formula & space group & measured & theory & result \\
\hline
hexagonal La$_3$NaGeS$_7$ & No. 173 & - & r2SCAN shifted to the HSE06 gap & refractive index at 589 nm (E ⊥ c) 2.60; refractive index for 589 nm light polarised parallel to the c-axis 2.62 \\
monoclinic Mo$_2$Y$_5$LiO$_{12}$ & No. 8 & - & r2SCAN+U shifted to the HSE06 gap & principal index of refraction at λ = 589 nm with vibration direction 5° from c 2.11; RI at 589 nm (vibration direction 45° from b) 2.26; index of refraction at 589 nm along another principal axis inclined at 45° to b 2.29 \\
monoclinic PaLiK$_2$Te$_4$ & No. 10 & - & r2SCAN+rVV10 shifted to the HSE06 gap & refractive index n$_b$ at 589 nm 2.54; principal index of refraction at λ = 589 nm with vibration direction 37° from c 2.73; refractive index at 589 nm for light polarized at 19° to a 3.42 \\
rhombohedral ZnTiMoP$_3$O$_{12}$ & No. 161 & - & r2SCAN+U shifted to the HSE06 gap & refractive index at 589 nm (E ⊥ c) 1.86; refractive index for 589 nm light polarised parallel to the c-axis 0.78 \\
K2TiF8 & C2/m & - & r2SCAN shifted to the HSE06 gap & principal index of refraction at λ = 589 nm with vibration direction 10° from c 1.43; refractive index n$_b$ at 589 nm 1.43; n(589 nm) nearly ⊥ bc 1.54 \\
orthorhombic CoF$_2$ & No. 62 & CoF2 (P42/mnm): refractive index = 1.52 (at 589 nm, in the basal plane), refractive index = 1.547 (at 589 nm, along c) & r2SCAN+U shifted to the HSE06 gap & refractive index n along [100] at λ = 589 nm 1.55; refractive index n$_b$ at 589 nm 1.56; refractive index for 589 nm light polarised parallel to the c-axis 1.51 \\
monoclinic ZrSrRb$_2$Se$_4$ & No. 10 & - & r2SCAN+rVV10 shifted to the HSE06 gap & principal index of refraction at λ = 589 nm with vibration direction 42° from c 2.46; refractive index n$_b$ at 589 nm 2.74; refractive index at 589 nm for light polarized at 26° to a 2.81 \\
BaYAlSe4 & P21/m & - & r2SCAN+rVV10 shifted to the HSE06 gap & refractive index at 589 nm for light polarized at 49° to a 2.55; refractive index n$_b$ at 589 nm 2.55; principal index of refraction at λ = 589 nm with vibration direction 31° from c 2.61 \\
orthorhombic HgTmRbTe$_3$ & No. 63 & - & r2SCAN+rVV10 shifted to the HSE06 gap & refractive index n along [100] at λ = 589 nm 3.05; refractive index n$_b$ at 589 nm 2.89; refractive index for 589 nm light polarised parallel to the c-axis 3.22 \\
Bi7Ta3O18 & P1 & - & r2SCAN shifted to the HSE06 gap & principal index of refraction at λ = 589 nm with vibration direction 23° from c 2.37; RI at 589 nm (vibration direction 7° from b) 2.41; refractive index at 589 nm for light polarized at 27° to a 2.43 \\
tetragonal SnSrCs$_2$O$_4$ & No. 82 & - & r2SCAN shifted to the HSE06 gap & refractive index at 589 nm (E ⊥ c) 1.77; refractive index for 589 nm light polarised parallel to the c-axis 1.74 \\
KAcTe2 & R-3m & - & r2SCAN shifted to the HSE06 gap with spin–orbit coupling & refractive index at 589 nm (E ⊥ c) 2.62; refractive index for 589 nm light polarised parallel to the c-axis 2.43 \\
triclinic TeSe & No. 1 & - & r2SCAN+rVV10 shifted to the HSE06 gap & refractive index at 589 nm for light polarized at 26° to a 4.53; RI at 589 nm (vibration direction 53° from b) 4.81; principal index of refraction at λ = 589 nm with vibration direction 21° from c 6.16 \\
orthorhombic BeAgSrF$_5$ & No. 63 & - & r2SCAN shifted to the HSE06 gap & refractive index n along [100] at λ = 589 nm 1.47; refractive index n$_b$ at 589 nm 1.47; refractive index for 589 nm light polarised parallel to the c-axis 1.48 \\
(HCl)(Cl2) & P-1 & - & r2SCAN+rVV10 shifted to the HSE06 gap & refractive index n for 589 nm light polarised normal to (001) 1.54; refractive index at 589 nm for light polarized at 39° to a 1.64; RI at 589 nm (vibration direction 34° from b) 2.19 \\
NbVO4 & Cmm2 & - & r2SCAN+U shifted to the HSE06 gap & refractive index n along [100] at λ = 589 nm 2.73; refractive index n$_b$ at 589 nm 2.32; refractive index for 589 nm light polarised parallel to the c-axis 2.58 \\